Simulation summary

| compound | space group | functional | result |
|---|---|---|---|
| SrLa2Pt9 | R-3m | r2SCAN | ΔE_hull 30 meV atom⁻¹; atomisation energy per atom 5.99 eV atom⁻¹; DOS at the Fermi level 0.69 per eV per atom; γ_band 19.6 mJ/(mol K²); ρ 15.16 g/cc; formation enthalpy with spin-orbit coupling -0.898 eV atom⁻¹ |
| Sc3As2 | Pnma | r2SCAN | ΔE_hull 9 meV atom⁻¹; atomisation energy per atom 4.88 eV atom⁻¹; DOS at the Fermi level 0.64 per eV per atom; γ_band 7.55 mJ/(mol K²); ρ 4.60 g/cc |
| Ca2BN | #12 | r²SCAN+rVV10 | ΔE_hull 18 meV atom⁻¹; atomisation energy per atom 4.73 eV atom⁻¹; DOS at the Fermi level 0.29 per eV per atom; γ_band 2.72 mJ/(mol K²); ρ 2.23 g/cc |
| SrRh5P3 | #63 | r2SCAN | ΔE_hull 78 meV atom⁻¹; atomisation energy per atom 5.22 eV atom⁻¹; DOS at the Fermi level 0.32 per eV per atom; γ_band 6.75 mJ/(mol K²); ρ 8.05 g/cc |
| EuCu4P3 | #123 | r2SCAN | ΔE_hull 0.0 meV atom⁻¹; atomisation energy per atom 4.00 eV atom⁻¹; DOS at the Fermi level 0.30 per eV per atom; γ_band 5.60 mJ/(mol K²); ρ 6.94 g/cc |
| YAlSi | #63 | r2SCAN | ΔE_hull 0.0 meV atom⁻¹; atomisation energy per atom 4.79 eV atom⁻¹; DOS at the Fermi level 0.28 per eV per atom; γ_band 1.98 mJ/(mol K²); ρ 4.07 g/cc |
| La7Ag3 | P63mc | r2SCAN | ΔE_hull 6 meV atom⁻¹; atomisation energy per atom 3.77 eV atom⁻¹; DOS at the Fermi level 0.79 per eV per atom; γ_band 18.6 mJ/(mol K²); ρ 6.54 g/cc |
| ScMg3Rh3 | #65 | r2SCAN | ΔE_hull 71 meV atom⁻¹; atomisation energy per atom 4.23 eV atom⁻¹; DOS at the Fermi level 0.33 per eV per atom; γ_band 5.53 mJ/(mol K²); ρ 5.83 g/cc |
| Ca3Al2Ge4 | #12 | r2SCAN | ΔE_hull 28 meV atom⁻¹; atomisation energy per atom 3.79 eV atom⁻¹; DOS at the Fermi level 0.02 per eV per atom; γ_band 0.45 mJ/(mol K²); ρ 3.87 g/cc |
| Sr3Hf2ZrAs6 | #12 | r2SCAN | ΔE_hull 0.0 meV atom⁻¹; atomisation energy per atom 4.76 eV atom⁻¹; DOS at the Fermi level 0.10 per eV per atom; γ_band 3.0 mJ/(mol K²); ρ 6.49 g/cc; formation enthalpy with spin-orbit coupling -1.345 eV atom⁻¹ |
| CrRh2 | #194 | r2SCAN | ΔE_hull 66 meV atom⁻¹; atomisation energy per atom 4.88 eV atom⁻¹; DOS at the Fermi level 0.73 per eV per atom; γ_band 5.16 mJ/(mol K²); ρ 10.57 g/cc |
| Hg3Tl6SeS2 | #12 | r²SCAN+rVV10 | ΔE_hull 52 meV atom⁻¹; atomisation energy per atom 2.36 eV atom⁻¹; DOS at the Fermi level 0.18 per eV per atom; γ_band 4.9 mJ/(mol K²); ρ 9.20 g/cc; formation enthalpy with spin-orbit coupling -0.206 eV atom⁻¹ |
| SrMgAl | C2/m | r2SCAN | ΔE_hull 39 meV atom⁻¹; atomisation energy per atom 2.53 eV atom⁻¹; DOS at the Fermi level 0.61 per eV per atom; γ_band 4.32 mJ/(mol K²); ρ 2.65 g/cc |
| Sr2Ag3Ga | Pmm2 | r2SCAN | ΔE_hull 49 meV atom⁻¹; atomisation energy per atom 2.82 eV atom⁻¹; DOS at the Fermi level 0.70 per eV per atom; γ_band 9.90 mJ/(mol K²); ρ 6.00 g/cc |
| Nb2BC | #63 | r2SCAN | ΔE_hull 33 meV atom⁻¹; atomisation energy per atom 7.40 eV atom⁻¹; DOS at the Fermi level 0.34 per eV per atom; γ_band 3.16 mJ/(mol K²); ρ 7.52 g/cc |
| CoFeSe4 | #14 | r2SCAN | ΔE_hull 44 meV atom⁻¹; atomisation energy per atom 3.53 eV atom⁻¹; DOS at the Fermi level 0.28 per eV per atom; γ_band 4.02 mJ/(mol K²); ρ 7.21 g/cc |
| Pd6In2H | #225 | r2SCAN | ΔE_hull 10 meV atom⁻¹; atomisation energy per atom 4.00 eV atom⁻¹; DOS at the Fermi level 0.41 per eV per atom; γ_band 8.73 mJ/(mol K²); ρ 11.11 g/cc |
| InTi3Se6 | #148 | r²SCAN+rVV10 | ΔE_hull 52 meV atom⁻¹; atomisation energy per atom 4.53 eV atom⁻¹; DOS at the Fermi level 0.42 per eV per atom; γ_band 9.8 mJ/(mol K²); ρ 4.77 g/cc |
| IrInSn | #216 | r2SCAN | ΔE_hull 32 meV atom⁻¹; atomisation energy per atom 4.55 eV atom⁻¹; DOS at the Fermi level 0.50 per eV per atom; γ_band 3.51 mJ/(mol K²); ρ 11.07 g/cc; formation enthalpy with spin-orbit coupling -0.280 eV atom⁻¹ |
| La2Ir12P7 | #174 | r2SCAN | ΔE_hull 78 meV atom⁻¹; atomisation energy per atom 6.26 eV atom⁻¹; DOS at the Fermi level 0.55 per eV per atom; γ_band 27.1 mJ/(mol K²); ρ 14.49 g/cc; formation enthalpy with spin-orbit coupling -0.652 eV atom⁻¹ |
| CaPd6Al4 | #187 | r2SCAN | ΔE_hull 15 meV atom⁻¹; atomisation energy per atom 4.60 eV atom⁻¹; DOS at the Fermi level 0.29 per eV per atom; γ_band 7.5 mJ/(mol K²); ρ 7.34 g/cc |
| Ti2Cd | I4/mmm | r2SCAN | ΔE_hull 0.0 meV atom⁻¹; atomisation energy per atom 3.56 eV atom⁻¹; DOS at the Fermi level 0.56 per eV per atom; γ_band 3.96 mJ/(mol K²); ρ 6.34 g/cc |
| Ni4Zn3Ga | #51 | r2SCAN | ΔE_hull 6 meV atom⁻¹; atomisation energy per atom 3.53 eV atom⁻¹; DOS at the Fermi level 0.34 per eV per atom; γ_band 6.48 mJ/(mol K²); ρ 8.92 g/cc |
| Mg3Zn8In | #156 | r2SCAN | ΔE_hull 29 meV atom⁻¹; atomisation energy per atom 1.71 eV atom⁻¹; DOS at the Fermi level 0.26 per eV per atom; γ_band 7.3 mJ/(mol K²); ρ 5.99 g/cc |
| Ca2Ir2GeSi | #99 | r2SCAN | ΔE_hull 68 meV atom⁻¹; atomisation energy per atom 5.30 eV atom⁻¹; DOS at the Fermi level 0.49 per eV per atom; γ_band 6.96 mJ/(mol K²); ρ 7.83 g/cc; formation enthalpy with spin-orbit coupling -0.787 eV atom⁻¹ |
| Ti2PdZn3 | #69 | r2SCAN | ΔE_hull 54 meV atom⁻¹; atomisation energy per atom 3.33 eV atom⁻¹; DOS at the Fermi level 0.69 per eV per atom; γ_band 9.78 mJ/(mol K²); ρ 7.43 g/cc |
| Sr2NiRhCu6 | #148 | r2SCAN | ΔE_hull 112 meV atom⁻¹; atomisation energy per atom 3.70 eV atom⁻¹; DOS at the Fermi level 0.50 per eV per atom; γ_band 11.7 mJ/(mol K²); ρ 6.77 g/cc |
| YCu10Zn2 | #69 | r2SCAN | ΔE_hull 31 meV atom⁻¹; atomisation energy per atom 3.64 eV atom⁻¹; DOS at the Fermi level 0.35 per eV per atom; γ_band 10.9 mJ/(mol K²); ρ 8.26 g/cc |
| BaIrSn2Ge | #107 | r2SCAN | ΔE_hull 0.0 meV atom⁻¹; atomisation energy per atom 4.49 eV atom⁻¹; DOS at the Fermi level 0.40 per eV per atom; γ_band 4.70 mJ/(mol K²); ρ 8.53 g/cc; formation enthalpy with spin-orbit coupling -0.574 eV atom⁻¹ |
| YAgGa | C2/m | r2SCAN | ΔE_hull 29 meV atom⁻¹; atomisation energy per atom 3.82 eV atom⁻¹; DOS at the Fermi level 0.43 per eV per atom; γ_band 3.06 mJ/(mol K²); ρ 7.02 g/cc |
| LaMnZr2N4 | #63 | r2SCAN | ΔE_hull 24 meV atom⁻¹; atomisation energy per atom 6.27 eV atom⁻¹; DOS at the Fermi level 0.25 per eV per atom; γ_band 4.64 mJ/(mol K²); ρ 6.84 g/cc |
| Fe4CoIr | #12 | r2SCAN | ΔE_hull 13 meV atom⁻¹; atomisation energy per atom 5.25 eV atom⁻¹; DOS at the Fermi level 0.46 per eV per atom; γ_band 6.54 mJ/(mol K²); ρ 10.67 g/cc; formation enthalpy with spin-orbit coupling -0.168 eV atom⁻¹ |